First-principles data

We ran MACE-MPA-0 (machine-learned potential) on Y4AsBiSb2 [Cmmm] (-2.4% biaxial strain in the (001) plane) and found that its lowest zone-centre optic mode frequency (negative when imaginary) is 54.48 1/cm.

When Be2LiNaP2 [P-3m1] is calculated with DFT-PBEsol, the lowest zone-centre optic mode frequency (negative when imaginary) is 117.2 1/cm, the ⟨ε_∞⟩ is 8.805 and the static refractive index n(0) averaged over directions is 2.967.